formula; space group; functional; result
InSc4N5; I4/m; DFT-r2SCAN; "volume of the unit cell 232.6 Å³; number of formula units Z 2; volume per atom 11.63 Å³"
Zr2TcRh; Fm-3m; DFT-r2SCAN; "conventional cell volume 281.3 Å³; number of atoms in the cell 16; volume per atom 17.58 Å³"
InAl4AsSb4; R3m; SOGGA; "unit cell volume (hexagonal axes) 862.2 Å³; number of atoms in the cell 30; volume per atom 28.74 Å³"
La2Cs2SeSTe2; Pm; SG4; "volume of the conventional unit cell 297.2 Å³; number of atoms in the cell 8"
CdI2-type SnSe2; -; PET-OMat-S+D3(BJ) (machine-learned potential); "unit cell volume 77.13 Å³; number of atoms in the cell 3; volume per atom 25.71 Å³"
Li4Ti3O8; C2/m; r2SCANh; "unit cell volume 283.5 Å³; number of formula units Z 2"
Ta3Mo; Immm; DFT-r2SCAN; "conventional cell volume 138.6 Å³; number of formula units Z 2"
HInO2; Pmn21; DFT-PBE; volume of the unit cell (8 atoms) 83.37 Å³
SrSnO3; Cmcm; rigid-ion Morse (force field); "volume of the conventional unit cell 266.8 Å³; number of atoms in the cell 20"
Rb3Mn2F9; C2; r2SCAN+U+rVV10; "unit cell volume 441.6 Å³; number of atoms in the cell 28; volume per atom 15.77 Å³"
Ru2Co2CuAl3; P2/m; SevenNet-0 (machine-learned potential); "volume of the unit cell 102.0 Å³; number of atoms in the cell 8"
Hf3Si2; P4/mbm; revTPSS; volume of the conventional unit cell (Z = 2) 176.0 Å³